## monoclinic MnTiO4(0 1 0) slab (#14), terminated by 2 O, with MnTi beneath, from the bulk band edges
r2SCAN+U results
surface EA: 6.37 eV

## Lu4Hf3O12 (P-1), (110) surface, 7.8 Å film
HSE12s results
surface EA: 1.87 eV

## tetragonal BeCdSi2As4(1 1 0) slab (#82), CdSiAs2-terminated, with As beneath, from the bulk band edges
r²SCAN results
surface EA: 3.71 eV

## RuBiSb (P21/c), (010) surface, 6.8 Å film
HSE results
surface EA: 4.45 eV

## Ag2CdSnTe4 (I-42m), (110) surface, ending in Ag2Te2 over CdSnTe2, from the bulk band edges
HSE results
surface EA: 5.21 eV

## MgNi4O8 (R-3m), (01-12) surface, ending in O over Ni2O2, from the bulk band edges
r2SCAN+U results
surface EA: 5.93 eV

## δ′-strontium metasilicate(1 0 -2) slab (#14), terminated by O (out of SrO), with Sr (out of SrO) and Si beneath, from the bulk band edges
HSE results
surface EA: -0.10 eV

## rhombohedral Ga2AlBAs4(11-20) slab (#160), film thickness 9.6 Å
BEEF-vdW results
surface EA: 4.46 eV